Computed values

Holes in ordered MgSe0.8S0.2 (Immm, #71) was studied in r2SCAN + SOC, where its (PF/τ)_max (300 K) equals 6.6 ×10¹⁰ W/(m K² s), its (PF/τ)_max (600 K) equals 21 ×10¹⁰ W/(m K² s) and its (PF/τ)_max (900 K) equals 42 ×10¹⁰ W/(m K² s).
Within r2SCAN+rVV10, cubic Rb2Se(111) with a hexagonal Mg(0001) overlayer (remark: this method failed a lab check: work of separation) is found to have a separation work of 0.266 J/m^2.
Within r²SCAN, La2ScPt3Sn4 (P-4m2, #115) is found to have a size of the Sc NMR quadrupolar coupling CQ of 2.61 MHz and a position of the highest-frequency peak in the scandium NQR spectrum of 0.559 MHz.
Within r2SCAN+rVV10, C2H6Cd (P21/c) is found to have a calculated band gap of 4.01 eV.
GaSeS (P1, #1) was studied in r2SCAN+rVV10 shifted to the HSE06 gap, where its calculated onset energy in excess of the band gap Eg equals 0.11 eV, its direct absorption onset at α = 10 μm⁻¹ equals 3.20 eV, its linear absorption coefficient (direct transitions, 589 nm) equals 1.5 per μm and its ideal solar cell efficiency for a 0.5 μm thick absorber with direct absorption only equals 21.2 %.
Within r²SCAN, RbLaF4 (Pnma) is found to have an isochoric specific heat capacity (298 K) of 0.454 kJ/(kg K).
Within r²SCAN, SrHf2Pt2 (I4/mmm, #139) is found to have a density of states at the Fermi energy including spin-orbit interaction of 0.57 per eV per atom.
HgCdTe2 (Pbcn) was studied in r2SCAN+rVV10, where its modulus of rigidity equals 9.1 GPa, its modulus of elasticity equals 23.9 GPa, its Poisson's ratio ν equals 0.31, its crystal density equals 7.12 g/cm³, its B equals 20.9 GPa and its universal anisotropy index A^U equals 1.5.
Within r2SCAN shifted to the HSE06 gap, K2TiSnO4 (Pmmn, #59) is found to have a direct absorption onset at α = 1 μm⁻¹ of 3.96 eV, a calculated onset energy in excess of the band gap Eg of 0.31 eV, a direct absorption onset at α = 10 μm⁻¹ of 4.04 eV, a linear absorption coefficient (direct transitions, 589 nm) of 0.00 per μm and an ideal solar cell efficiency for a 0.5 μm thick absorber with direct absorption only of 0.0 %.
KRbAuBr3Cl (Pm, #6) was studied in revTPSS (remark: doubtful: it includes the strain energy of another functional's geometry), where its ΔHf equals -1.17 eV/atom.
Within r2SCAN with HSE06 band edges, a P-site vacancy (V(P)) in MgP4 (P21/c, #14) (site 4e, (x, y, z) = (0.4, 0.61, 0.1), μ limit with the lowest defect E_form) is found to have a defect formation energy at the valence band maximum (q = +1) of 1.10 eV, a defect formation energy at the valence band maximum (q = 0) of 1.73 eV and a defect formation energy at the valence band maximum (q = -1) of 2.60 eV.
AgNiCoF6 (C2/c) was studied in r2SCAN+U, where its electron DOS effective mass equals 14 m0, its conduction-band effective DOS at 300 K equals 1.3e+21 cm^-3, its energy distance to the next-lowest conduction band with the same spin orientation equals 0.00 eV, its effective mass (holes) equals 4.8 m0, its m*_DOS,h equals 6.2 m0 and its valence-band effective DOS at 300 K equals 3.9e+20 cm^-3.
Within r²SCAN, Co4Be3B (P4/mmm, #123) is found to have a Re(ε) at 633 nm of 1.0 and a dielectric loss factor ε″ at 633 nm wavelength of 18.
Within r²SCAN, Zr2ZnSi (Amm2, #38) is found to have an electric field gradient Vzz at Zn of 2.28 ×10²¹ V/m², an EFG asymmetry parameter η at the Zn site of 0.15, a size of the Zn NMR quadrupolar coupling CQ of 6.74 MHz, a position of the highest-frequency peak in the zinc NQR spectrum of 2.01 MHz, an electric field gradient Vzz at Si of -0.78 ×10²¹ V/m² and an EFG asymmetry parameter η at the Si site of 0.21.
SrCuTeF (P4/nmm) was studied in r²SCAN, where its average partial charge on strontium by Bader partitioning equals 1.61 e, its average partial charge on copper by Bader partitioning equals 0.22 e, its average partial charge on tellurium by Bader partitioning equals -0.96 e and its average partial charge on fluorine by Bader partitioning equals -0.88 e.
Bi3AsTe6 (Pm, #6) was studied in r2SCAN+rVV10, where its K0 equals 29 GPa.
Within r2SCAN+U+rVV10, Cs3NaCr2Cl9 (P-3m1) is found to have a magnetic moment of 0.47 μB per atom.
Within r²SCAN, Ca6CoN5 (P63/mcm, #193) (temp. 300 K) is found to have a lattice thermal conductivity along the a axis of 4.6 W/m-K, a κph ∥ b of 4.6 W/m-K and a lattice thermal conductivity along the c axis of 5.5 W/m-K.
SrRhGe2Si (I4mm) was studied in r²SCAN, where its shortest Rh–Si bond length equals 2.34 angstrom, its shortest Rh–Ge bond length equals 2.48 angstrom and its shortest Sr–Si bond length equals 3.26 angstrom.
Within r²SCAN, Nb3GaN (Cmcm, #63) is found to have an imaginary part of the interband dielectric function at 0.5 eV of 48, an imaginary part of the interband dielectric function at 0.75 eV of 38, an imaginary part of the interband dielectric function at 1 eV of 38, an imaginary part of the interband dielectric function at 1.25 eV of 32, an imaginary part of the interband dielectric function at 1.5 eV of 33 and an imaginary part of the interband dielectric function at 2 eV of 26.
CsNaFe2Br8 (P-1) was studied in HSE06, where its calculated band gap equals 2.98 eV.
Within r²SCAN, Cu2GaAlS4 (I-4) (at 300 K) is found to have a 3rd-order/2nd-order force ratio in percent for thermal displacements with classical statistics of 19, a 100 × τ_4ph⁻¹/τ_total⁻¹ for heat-carrying modes of 13 and a coherence contribution to lattice thermal conductivity in percent of 1.
Within r²SCAN, Ag3AlSn (P21/m) is found to have a ΔHf of 0.07 eV/atom.
Within r²SCAN, MgCd2O3 (Cc, #9) is found to have an effective longitudinal optical phonon frequency of 60 meV.
Within HSEsol, RaMgPH (P3m1, #156) (+1% biaxial (0001) strain at constant perpendicular cell length) is found to have a frequency of the lowest Γ-point optical mode (negative values denote imaginary frequencies) of 122.0 cm^-1.
Sc2Co3Ga (R-3m, #166) ([1-100] axis strained uniaxially by +1%) was studied in HSE06, where its calculated band gap equals 0.00 eV.
Within r2SCAN+rVV10, Y2SeS2 (Immm, #71) is found to have an energy above hull (E_hull) of 14 meV per atom, a cohesion energy of 5.85 eV/atom and a crystal density of 3.91 g/cm³.
Co3Ru2 (P4/mmm, #123) was studied in vdW-DF-cx (remark: doubtful: it includes the strain energy of another functional's geometry), where its ΔHf equals 0.15 eV/atom.
Cr3O5 (C2/c, #15) was studied in r2SCAN+U, where its C46 equals 6.2 GPa.
Within HSE06, Na2BiInTe4 (P2/m, #10) is found to have a cell volume per atom of 31.6 Å³ per atom.
Hf5Si3N (P63/mcm, #193) was studied in r²SCAN, where its C11 equals 356 GPa, its C12 equals 102 GPa, its C13 equals 79.6 GPa, its C33 equals 325 GPa and its C44 equals 111 GPa.
Within DD-RSH-CAM, ordered Cs0.5K0.5NaSe (P4mm, #99) (at the lattice parameters of CsKNa2S2) is found to have a calculated band gap of 4.00 eV.